Simulation summary

* SrPtSeO6 [P312, No. 149]: r2SCAN meta-GGA zz component of the Sr electric-field-gradient tensor in its principal axis system -8.40 ×10²¹ V/m², asymmetry parameter η of the Sr EFG tensor 0.00, magnitude of e²qQ/h at the Sr site 62.0 MHz, maximum strontium nuclear quadrupole resonance (NQR) frequency 10.3 MHz, zz component of the Se electric-field-gradient tensor in its principal axis system 4.19 ×10²¹ V/m², asymmetry parameter η of the Se EFG tensor 0.00
* Tb4RhCd [F-43m, No. 216]: r2SCAN meta-GGA zz component of the Rh electric-field-gradient tensor in its principal axis system 11.4 ×10²¹ V/m², asymmetry parameter η of the Rh EFG tensor 0.00, zz component of the Cd electric-field-gradient tensor in its principal axis system 1.92 ×10²¹ V/m², asymmetry parameter η of the Cd EFG tensor 0.00
* NiAs2O6 [P-31m]: r²SCAN+U zz component of the Ni electric-field-gradient tensor in its principal axis system -0.62 ×10²¹ V/m², asymmetry parameter η of the Ni EFG tensor 0.00, magnitude of e²qQ/h at the Ni site 2.41 MHz, maximum nickel nuclear quadrupole resonance (NQR) frequency 1.21 MHz, zz component of the As electric-field-gradient tensor in its principal axis system 2.17 ×10²¹ V/m², asymmetry parameter η of the As EFG tensor 0.00
* Rb2Ag3PaBr12 [R-3m, No. 166]: r²SCAN+rVV10 zz component of the Rb electric-field-gradient tensor in its principal axis system 3.02 ×10²¹ V/m², asymmetry parameter η of the Rb EFG tensor 0.00, magnitude of e²qQ/h at the Rb site 9.75 MHz, maximum rubidium nuclear quadrupole resonance (NQR) frequency 4.87 MHz, zz component of the Ag electric-field-gradient tensor in its principal axis system 3.47 ×10²¹ V/m²
* PdPt4Zn5 [P4/mmm, No. 123]: r2SCAN meta-GGA zz component of the Pd electric-field-gradient tensor in its principal axis system 7.18 ×10²¹ V/m², asymmetry parameter η of the Pd EFG tensor 0.00, magnitude of e²qQ/h at the Pd site 115 MHz, maximum palladium nuclear quadrupole resonance (NQR) frequency 34.4 MHz
* UHSeS [R3m, No. 160]: r²SCAN+rVV10 zz component of the H electric-field-gradient tensor in its principal axis system -0.62 ×10²¹ V/m², asymmetry parameter η of the H EFG tensor 0.00, magnitude of e²qQ/h at the H site 0.043 MHz, maximum hydrogen nuclear quadrupole resonance (NQR) frequency 0.032 MHz, zz component of the Se electric-field-gradient tensor in its principal axis system 2.01 ×10²¹ V/m², asymmetry parameter η of the Se EFG tensor 0.00
* Rh4Zn2GaSi [P4/mmm, No. 123]: r2SCAN meta-GGA zz component of the Rh electric-field-gradient tensor in its principal axis system -1.02 ×10²¹ V/m², asymmetry parameter η of the Rh EFG tensor 0.79, zz component of the Ga electric-field-gradient tensor in its principal axis system -0.14 ×10²¹ V/m², asymmetry parameter η of the Ga EFG tensor 0.00, magnitude of e²qQ/h at the Ga site 0.583 MHz, maximum gallium nuclear quadrupole resonance (NQR) frequency 0.292 MHz
* CdCr2SeS3 [Imm2, No. 44]: r2SCAN meta-GGA zz component of the Se electric-field-gradient tensor in its principal axis system 4.47 ×10²¹ V/m², asymmetry parameter η of the Se EFG tensor 0.10